Computed values

We ran r²SCAN on GaAl3Cd4Y4 (Imm2, #44) and found that its volume of the unit cell is 545.6 Å³ and its number of atoms in the cell is 24. We ran GGA-PBEsol on Ga2In5Sb7 (R3m, #160) and found that its unit cell volume (hexagonal axes, Z = 3) is 1383 Å³.